DFT results

amorphous Bi0.57La0.43O1.5
functional: r2SCAN+rVV10
remark: a learned potential made the glass
mass per unit volume: 7.177 g cm⁻³
elastic modulus: 48.632 GPa
cation coordination number (mean): 5.354
average bond length d_avg: 2.347 angstrom
formation energy relative to the pure elements: -2.308 eV atom⁻¹

AgAu6Al2 (space group Amm2)
functional: r2SCAN
imaginary part of the dielectric constant due to interband transitions at 3 eV: 7.0
imaginary part of the dielectric constant due to interband transitions at 5 eV: 4.4

Ba5OS4 (space group I4)
functional: r2SCAN+rVV10
298 K rms displacement ⟨u_c²⟩^(1/2) of barium atoms: 0.108 angstrom
rms thermal displacement of Ba atoms normal to the c axis at 298 K: 0.112 angstrom
298 K rms displacement ⟨u_c²⟩^(1/2) of oxygen atoms: 0.133 angstrom
rms thermal displacement of O atoms normal to the c axis at 298 K: 0.160 angstrom
298 K rms displacement ⟨u_c²⟩^(1/2) of sulfur atoms: 0.108 angstrom
rms thermal displacement of S atoms normal to the c axis at 298 K: 0.107 angstrom

NdIrH6 (space group R-3m), 193Ir Mössbauer spectrum
functional: r2SCAN
Ir isomer shift δ (vs. Ir metal): 0.73 mm/s

Pu3SeI7 (space group P3m1)
functional: r2SCAN+rVV10
cohesive energy per atom: 3.64 eV atom⁻¹
crystal density: 6.11 g cm⁻³
formation energy with SOC: -1.417 eV atom⁻¹

HfV2F8 (space group C2/m), at 300 K
functional: r2SCAN+U
ω at 50% κ_ph accumulation: 52 cm^-1
ω at 90% κ_ph accumulation: 179 cm^-1

Ca2TiRh4As3 (space group P-4m2)
functional: r2SCAN
Re(ε) at 633 nm: 2.3
imaginary part of the dielectric function at 633 nm: 20

LiAu4 (space group I4/m)
functional: PBEsol
crystal density: 16.21 g cm⁻³
D(E_F): 0.25 per eV per atom